First-principles data

1. Cu2FI in P3m1: DFT (PBEsol) volume of the conventional unit cell (4 atoms) 73.96 Å³
2. Ba2AuAs in #225: r2SCAN+rVV10 unit-cell volume (16 atoms) 496.5 Å³, volume per atom 31.03 Å³
3. RbPt3AlO8 in #8: DFT (r2SCAN) unit-cell volume (26 atoms) 309.1 Å³
4. InGa3O6 in #146: DFT (PBEsol) unit cell volume (hexagonal axes, 30 atoms) 312.9 Å³, volume per atom 10.43 Å³